{"formula": "IrGe3P3", "sg": "Cm", "xc": "HSE06", "calculated E_g^dir [eV]": 1.93}
{"formula": "Ruddlesden-Popper Ba2PbO4", "sg": "I4/mmm", "case": "temperature: 300, carriers: electrons, doping: 19", "xc": "AMSET in r²SCAN with spin-orbit coupling", "μ_e (AMSET, 300 K) [cm²/Vs]": 32, "Seebeck coefficient calculated with AMSET at 300 K and an electron concentration of 10¹⁹ cm⁻³ [μV K⁻¹]": -166, "AMSET power factor at 300 K and optimal electron doping [μW/(cm K²)]": 3.3}
{"formula": "Ca4Mg4Fe3H22", "sg": "P-43m", "xc": "r2SCAN", "magnetic moment per atom [μ_B/atom]": 0.00}
{"formula": "MoI3", "sg": "P63/mcm", "xc": "r²SCAN+U", "volume per atom [A^3/atom]": 41.1}
{"formula": "BeS", "sg": "F-43m", "case": "on the lattice of BeSe", "xc": "WC", "calculated direct band gap [eV]": 4.407}
{"formula": "MgNb2CN2", "sg": "P-3m1", "xc": "a learned potential, Reuss's bound at 300 K, on a structure that the potential relaxed and DFT didn't", "MLFF Reuss bound on the bulk modulus at T = 300 K [GPa]": 238.1}
{"formula": "YRuSn2", "sg": "Cmcm", "case": "wavelength: 633, thickness: 10", "xc": "PBEsol, from the optical spectrum", "Drude plasma energy ħω_p [eV]": 3.41}
{"formula": "antifluorite Rb2O", "xc": "DD-r²SCANH with spin-orbit coupling", "E_g^dir − E_g (DD-r2SCANH) [eV]": 0.71}
{"formula": "Ti2VCN2", "sg": "P3m1", "xc": "PET-OMat-S (machine-learned potential)", "lowest zone-centre optic mode frequency (negative when imaginary) [cm^-1]": 126.1}
{"formula": "BiFeO3", "sg": "P2/c", "xc": "r2SCAN", "mass density [g/cm^3]": 6.40, "cohesive energy E_c [eV per atom]": 4.55, "lab value": "BiFeO3 (rhombohedral R3c): density 8.33 g/cm³ (powder, X-ray density, XRD Rietveld)"}
{"formula": "NdAc3Fe4O12", "sg": "P42/mmc", "xc": "r²SCAN+U", "mass density [g/cm^3]": 8.26}
{"formula": "NaBa2ReH6", "sg": "Fm-3m", "xc": "r2SCAN", "calculated energy band gap [eV]": 1.27}
{"formula": "Sn3Ge2Br8", "sg": "P-3m1", "xc": "HSE06", "calculated E_g^dir [eV]": 0.43}
{"formula": "NbSe4", "sg": "Pccm", "xc": "r²SCAN, from the optical spectrum", "Drude plasma energy ħω_p [eV]": 2.14}
{"formula": "Na2AgInF6", "sg": "R3", "xc": "the learned potential PET-MAD, at its own relaxed structure and not DFT's", "V (MLIP-relaxed) [A^3/atom]": 14.08, "ML-potential formation energy at its own relaxed geometry [eV per atom]": -2.583, "energy relative to competing phases after MLIP-only relaxation [meV per atom]": 7}
{"formula": "NpOF3", "sg": "R3m", "xc": "r²SCAN+D4", "mass density [g/cm^3]": 6.47, "E_compound − E_competing phases [meV per atom]": 52}
{"formula": "LiCaPtSb", "sg": "F-43m", "xc": "PBE", "mass density [g/cm^3]": 7.24, "cohesive energy E_c [eV per atom]": 3.48, "N(E_F) [per eV per atom]": 0.47}
{"formula": "Ba3ZrTi2O9", "sg": "Pmm2", "case": "+1.2% biaxial strain in the (001) plane", "xc": "r2SCAN", "remark": "doubtful", "directional harmonic mean hole mass ⟨1/m_h*⟩⁻¹ [m_0]": 1.340}
{"formula": "CaSrSn2O6", "sg": "P4/mmm", "xc": "PBE", "calculated energy band gap [eV]": 1.57}
{"formula": "pyrite-type PtSb2", "sg": "Pa-3", "case": "(001) facet, 9.8 Å film", "xc": "PBE", "average nearest-neighbor distance [Å]": 2.649, "extent of the slab's atomic coordinates along the surface normal [Å]": 7.992, "shortest nearest-neighbor distance [Å]": 2.638}
{"formula": "CuSeS", "sg": "Pca21", "xc": "r2SCAN", "magnetic moment per atom [μ_B/atom]": 0.00}
{"formula": "Hf6AlPb2", "sg": "P-62m", "xc": "r²SCAN+rVV10, from the Fermi surface", "average plasma frequency ω_p [eV]": 2.81}
{"formula": "CsC2O2", "sg": "C2/m", "xc": "r2SCAN", "magnetic moment per atom [μ_B/atom]": 0.00}
{"formula": "AgMg2InS4", "sg": "Cm", "xc": "r2SCAN", "bulk modulus B_0 [GPa]": 55}
{"formula": "Hf2V3Os", "sg": "R-3m", "xc": "LDA", "TD-DFT reflectivity R at λ = 58.4 nm [%]": 15.7, "TD-DFT reflectivity R at λ = 30.4 nm [%]": 1.83, "inverse absorption coefficient α⁻¹ at 58.4 nm from time-dependent density functional theory [nm]": 11.8, "inverse absorption coefficient α⁻¹ at 30.4 nm from time-dependent density functional theory [nm]": 9.2}
{"formula": "AlV2O4", "sg": "I41md", "xc": "r²SCAN+U", "max. AM spin splitting [eV]": 0.33, "average AM spin splitting [eV]": 0.054}
{"formula": "AgCuCd", "sg": "Imma", "xc": "LDA", "average DOS within approximately ±0.2 eV of the Fermi level [states/eV per atom]": 0.344}
{"formula": "ordered Sc0.5Al0.5N", "sg": "R-3m", "xc": "PBEsol", "bulk modulus B_0 [GPa]": 233}
{"formula": "CaMg2Ga2", "sg": "I4/mmm", "xc": "phonons alone in PBEsol, at 300 K", "electron mean free path λ (300 K) [nm]": 8.6}
{"formula": "monoclinic MoO2", "sg": "P2_1/c", "case": "wavelength: 633, thickness: 10", "xc": "PBEsol, from the optical spectrum", "Drude plasma energy ħω_p [eV]": 2.61}
{"formula": "K5V3F20", "sg": "P-1", "xc": "r²SCAN+rVV10", "volume per atom [A^3/atom]": 14.7}
{"formula": "CsRbPb2Br6", "sg": "I-42m", "case": "gap: HSE06, wavelength: 589, thickness: 500", "xc": "PBE with spin-orbit coupling, by independent particles and with the shift to HSE06's gap, where absorption reaches 1 per μm", "E(α = 1 μm⁻¹) with SOC [eV]": 1.62}